Computed values

r2SCAN+rVV10 gives non-crystalline LaAlHfOx (La:Al:Hf = 45:39:16) (remark: a learned potential made the glass) an average Z*(Al) of 2.75 e, an average Z*(Hf) of 4.57 e, an average Z*(La) of 4.04 e and an average Z*(O) of -2.29 e.

r2SCAN+rVV10 gives non-crystalline AlTiOx (Al:Ti = 51:49) (remark: a learned potential made the glass) an average Z*(Al) of 3.11 e, an average Z*(O) of -2.24 e and an average Z*(Ti) of 4.69 e.

r2SCAN+rVV10 predicts that non-crystalline LaNbBaOx (La:Nb:Ba = 50:37:13) (remark: a learned potential made the glass) has an average Z*(Ba) of 2.84 e, an average Z*(La) of 4.18 e, an average Z*(Nb) of 5.19 e and an average Z*(O) of -2.42 e.

r2SCAN+rVV10 predicts that non-crystalline BSiOx (B:Si = 50:50) (remark: a learned potential made the glass; the cells have voids) has an average Z*(B) of 2.22 e, an average Z*(O) of -1.55 e and an average Z*(Si) of 3.21 e.

r2SCAN+rVV10 gives non-crystalline HfSiZrTaOx (Hf:Si:Zr:Ta = 77:9:9:5) (remark: a learned potential made the glass) an average Z*(Hf) of 5.03 e, an average Z*(O) of -2.45 e, an average Z*(Si) of 3.57 e, an average Z*(Ta) of 5.67 e and an average Z*(Zr) of 5.17 e.

r2SCAN+rVV10 gives non-crystalline Ge–Sb–Te–Se (38 at.% Ge, 6 at.% Sb, 29 at.% Te and 27 at.% Se) (remark: a learned potential made the glass) an average Z*(Ge) of 2.09 e, an average Z*(Sb) of 3.40 e, an average Z*(Se) of -1.96 e and an average Z*(Te) of -1.64 e.

r2SCAN+rVV10 predicts that amorphous Al50Ca34B16 oxynitride with 38% N (remark: a learned potential made the glass) has an average Z*(Al) of 2.52 e, an average Z*(B) of 1.59 e, an average Z*(Ca) of 2.35 e, an average Z*(N) of -2.22 e and an average Z*(O) of -2.00 e.

r2SCAN+rVV10 predicts that amorphous Sn76Zn14In10 oxide (remark: a learned potential made the glass) has an average Z*(In) of 3.42 e, an average Z*(O) of -2.10 e, an average Z*(Sn) of 4.13 e and an average Z*(Zn) of 2.25 e.

r2SCAN+rVV10 predicts that non-crystalline TiBiGeOx (Ti:Bi:Ge = 50:45:5) (remark: a learned potential made the glass) has an average Z*(Bi) of 4.34 e, an average Z*(Ge) of 3.84 e, an average Z*(O) of -2.65 e and an average Z*(Ti) of 5.07 e.

r2SCAN+rVV10 gives amorphous Si67La19Al14 oxynitride with 60% N (remark: a learned potential made the glass) an average Z*(Al) of 2.72 e, an average Z*(La) of 4.01 e, an average Z*(N) of -2.46 e, an average Z*(O) of -2.12 e and an average Z*(Si) of 3.20 e.

r2SCAN+rVV10 gives non-crystalline In-Sn-O (cation ratio In:Sn = 84:16) (remark: a learned potential made the glass) an average Z*(In) of 3.29 e, an average Z*(O) of -2.16 e and an average Z*(Sn) of 4.02 e.

r2SCAN+rVV10 predicts that non-crystalline GaInSnZnOx (Ga:In:Sn:Zn = 45:36:11:8) (remark: a learned potential made the glass) has an average Z*(Ga) of 2.96 e, an average Z*(In) of 3.27 e, an average Z*(O) of -2.06 e, an average Z*(Sn) of 3.95 e and an average Z*(Zn) of 2.17 e.